Computed values

Within r2SCAN, Na2SiP2 (Ibam, No. 72) is found to have a cell volume V (20 atoms) of 435.0 Å³ and a volume per atom of 21.75 Å³.
Within PBEsol, Au4Ca4As3P (Fmm2, No. 42) is found to have a cell volume V of 1045 Å³ and a number of formula units Z of 4.